| Formula | Symmetry | Case | Theory | Result |
|---|---|---|---|---|
| AgIrSr₆ | P-31c, no. 163 | - | r2SCAN meta-GGA | total spin mag. moment incl. SO coupling 0.24 μB per formula unit |
| BaGaNbO₆Sr | F-43m, no. 216 | superlattice with 1/1 periodicity | N12 | E_form -2.67 eV/atom |
| FeIr₂Rh | I4/mmm, no. 139 | - | r2SCAN meta-GGA | reflectivity at 450 nm 73 %; reflectivity at 550 nm 71 %; reflectivity at 633 nm 70 %; reflectivity at 650 nm 70 % |
| Au₂Ca₃Ge₃ | Cmcm, no. 63 | - | r2SCAN meta-GGA | ⟨ε2^inter⟩ (800–2500 nm) 17 |